La2Pd3AuSi4 (P-4m2) by DFT (r2SCAN) => average Bader volume of La 20.8 Å³, average Bader volume of Pd 20.2 Å³, average Bader volume of Au 22.3 Å³, average Bader volume of Si 15.5 Å³
CrHf3Se6 (R-3) by DFT (r2SCAN) => average Bader volume of Cr 12.7 Å³, average Bader volume of Hf 13.5 Å³, average Bader volume of Se 29.7 Å³